Simulation summary

CuZn(110) on ZrC(001) (rock salt structure) was studied in r2SCAN+rVV10, where its interfacial cleavage energy equals 2.27 J/m^2, its effective work of adhesion min(W$_{sep}$, 2γ_metal) equals 2.27 J/m^2, its Young contact angle θ$_Y$ equals 66.1 ° and its equilibrium interfacial distance d$_0$ equals 2.32 Å. P-3m1 SiTe2(10-10) on F-43m CdSe(110) was studied in r2SCAN+rVV10 (remark: this method failed a lab check: work of separation), where its work of separation (WoS) equals 0.20 J/m^2. Within r2SCAN+rVV10, Ag(111) on a ZrO$_2$(110) (polar orthorhombic hafnia structure) substrate (remark: this method failed a lab check: a work of adhesion's change between two substrates) is found to have an interfacial cleavage energy of 0.98 J/m^2, an effective work of adhesion min(W$_{sep}$, 2γ_metal) of 0.98 J/m^2 and a Young contact angle θ$_Y$ of 102 °. As measured, Ag on ZrO2 has a work of adhesion of 0.43 J/m² (liquid metal). Ti(0001) [P6$_3$/mmc]/LiCl(100) [Fm$\bar{3}$m] was studied in r2SCAN+rVV10 (remark: this method failed a lab check: work of separation), where its work of separation (WoS) equals 0.535 J/m^2. Within r2SCAN+rVV10, P4/nmm WO3(001) on Fm-3m NaI(100) is found to have a work of separation (WoS) of 0.19 J/m^2, a shortest interfacial contact distance of 2.40 Å and an interfacial dipole of 0.76 eV. LaGaO$_3$(100) [Pnma]/NaInS$_2$(10$\bar{1}$4) [R$\bar{3}$m] was studied in r2SCAN+rVV10, where its work of separation (WoS) equals 0.886 J/m^2, its shortest interfacial contact distance equals 2.14 Å and its interfacial dipole equals -0.556 eV. Within r2SCAN+rVV10, Sb(0001) [R$\bar{3}$m]/SnNb$_2$O$_6$(001) [C2/c] (remark: this method failed a lab check: work of separation) is found to have a work of separation (WoS) of 0.27 J/m^2. ZnSe(110) [F$\bar{4}$3m]/ScAuSn(110) [F$\bar{4}$3m] was studied in r2SCAN+rVV10, where its work of separation (WoS) equals 1.13 J/m^2, its shortest interfacial contact distance equals 2.48 Å and its interfacial dipole equals 0.19 eV. Within r2SCAN+rVV10, Al(001) on a Hf-terminated SrHfO$_3$(101) (orthorhombic perovskite type) substrate (remark: this method failed its lab check) is found to have an interfacial cleavage energy of 1.41 J/m^2, an effective work of adhesion min(W$_{sep}$, 2γ_metal) of 1.41 J/m^2 and a Young contact angle θ$_Y$ of 80 °. Within r2SCAN+rVV10, Pt(111) on a VN(110) (rock salt type) substrate is found to have an interfacial cleavage energy of 3.51 J/m^2, an effective work of adhesion min(W$_{sep}$, 2γ_metal) of 3.51 J/m^2, a Young contact angle θ$_Y$ of 47.8 ° and an equilibrium interfacial distance d$_0$ of 2.05 Å. Within r2SCAN+rVV10, Rh$_2$P(110) [Fm$\bar{3}$m]/MgAg(110) [Pm$\bar{3}$m] is found to have a work of separation (WoS) of 2.55 J/m^2, a shortest interfacial contact distance of 2.53 Å and a ΔΦ (Rh$_2$P relative to MgAg) of 0.75 eV. Within r2SCAN+rVV10, Ar(111) [Fm$\bar{3}$m]/SrF$_2$(111) [Fm$\bar{3}$m] is found to have a work of separation (WoS) of 0.0967 J/m^2, a shortest interfacial contact distance of 3.47 Å and an interfacial dipole of -0.103 eV. Within r2SCAN+rVV10, HfRu(110) [Pm$\bar{3}$m]/MgF$_2$(110) [P4$_2$/mnm] (remark: this method failed a lab check: work of separation) is found to have a work of separation (WoS) of 0.90 J/m^2. Fd-3m LaPt2(111) on R-3m B6O(0001) was studied in r2SCAN+rVV10 (remark: this method failed a lab check: work of separation), where its work of separation (WoS) equals 4.16 J/m^2. Within r2SCAN+rVV10, Au(001) on a LaAlO$_3$(10$\bar{1}$0) (rhombohedral perovskite type) substrate (remark: this method failed a lab check: a work of adhesion's change between two substrates) is found to have an interfacial cleavage energy of 0.86 J/m^2, an effective work of adhesion min(W$_{sep}$, 2γ_metal) of 0.86 J/m^2 and a Young contact angle θ$_Y$ of 113 °. P-3m1 Co2AlSi2(01-11) on Fm-3m TiN(100), fit 2 was studied in r2SCAN+rVV10, where its work of separation (WoS) equals 1.54 J/m^2, its shortest interfacial contact distance equals 1.90 Å and its ΔΦ (Co$_2$AlSi$_2$ relative to TiN) equals 1.89 eV. Within r2SCAN+rVV10, CoGa$_3$(100) [P4$_2$/mnm]/Ni$_3$P(110) [I$\bar{4}$] is found to have a work of separation (WoS) of 2.60 J/m^2, a shortest interfacial contact distance of 2.31 Å and a ΔΦ (CoGa$_3$ relative to Ni$_3$P) of -0.54 eV. Within r2SCAN+rVV10, LiTl(110) [Pm$\bar{3}$m]/CeO$_2$(111) [Fm$\bar{3}$m] (remark: this method failed a lab check: work of separation) is found to have a work of separation (WoS) of 1.14 J/m^2. P42/mnm GeO2(100) on P4mm BaTiO3(100) was studied in r2SCAN+rVV10, where its work of separation (WoS) equals 1.07 J/m^2, its shortest interfacial contact distance equals 1.81 Å and its interfacial dipole equals 1.27 eV. MnPt(110) [P4/mmm]/InSb(110) [F$\bar{4}$3m] was studied in r2SCAN+rVV10 (remark: this method failed a lab check: work of separation), where its work of separation (WoS) equals 1.84 J/m^2. V$_8$N(100) [P4$_2$/mnm]/TaN(100) [Fm$\bar{3}$m] was studied in r2SCAN+rVV10, where its work of separation (WoS) equals 4.39 J/m^2, its shortest interfacial contact distance equals 1.86 Å and its ΔΦ (V$_8$N relative to TaN) equals 1.76 eV. Within r2SCAN+rVV10, NbGe$_2$(10$\bar{1}$0) [P6$_2$22]/AlP(110) [F$\bar{4}$3m] (remark: this method failed a lab check: work of separation) is found to have a work of separation (WoS) of 1.68 J/m^2. Within r2SCAN+rVV10, Bi$_2$Te$_2$S(0001) [R$\bar{3}$m]/CaTiSiO$_5$(100) [P2$_1$/c] is found to have a work of separation (WoS) of 0.339 J/m^2, a shortest interfacial contact distance of 3.10 Å and an interfacial dipole of -0.0344 eV. NbRu(101) [P4/mmm]/NaH(100) [Fm$\bar{3}$m] was studied in r2SCAN+rVV10 (remark: this method failed a lab check: work of separation), where its work of separation (WoS) equals 1.20 J/m^2.